Simulation summary

r2SCAN+D3(BJ) run on Ga2In2O3Te3 (space group Cm) finished: density of states within about 0.2 eV of the Fermi level = 0.070 states/eV per atom
HSE06 run on CdSc2 (space group Cmcm) finished: density of states within about 0.2 eV of the Fermi level = 0.756 states/eV per atom